Computed values

fluorite ThO2 / r2SCAN / isochoric specific heat at 298 K: 0.232 J/(g K)
Na2TiTeO6 (R3), -1.6% biaxial strain in the (0001) plane / r2SCAN / volume: 12.1 Å³/atom